Computed values

We ran r²SCAN and PBEsol+U on defect chalcopyrite cobalt thiogallate and found that its highest polar longitudinal frequency is 385 cm-1.
When LiCrW2O8 (lithium chromium tungsten oxide) (C2/c) is calculated with r²SCAN+U and HSE06, the highest polar longitudinal frequency is 938 cm-1.
We ran r²SCAN and HSE06 on BaRu2O6 (Pbam) and found that its highest polar longitudinal frequency is 816 cm-1.
When CuMnP2O7 (C2) is calculated with r²SCAN+U and HSE06, the highest polar longitudinal frequency is 1214 cm-1.
We ran r²SCAN and r²SCAN+rVV10 on ordered Ba3As0.5P1.5 (R3) and found that its highest polar longitudinal frequency is 243 cm-1.
When LaZrF7 (lanthanum zirconium fluoride) (P2_1) is calculated with r2SCAN, the highest polar longitudinal frequency is 621 cm-1.
When barium iodate (C2/c) is calculated with r2SCAN, the highest polar longitudinal frequency is 822 cm-1.
We ran r2SCAN on cubic titanium pyrophosphate (Pa-3) and found that its highest polar longitudinal frequency is 1285 cm-1.
We ran r2SCAN on Fe2TiSi (iron titanium silicide) (Fm-3m) and found that its highest polar longitudinal frequency is 443 cm-1.
We ran r²SCAN and r²SCAN+rVV10 on Ba4CaTe5 (R-3m) and found that its highest polar longitudinal frequency is 194 cm-1.
When α-calcium borohydride (Fddd) is calculated with r2SCAN (remark: has imaginary modes), the highest polar longitudinal frequency is 2482 cm-1.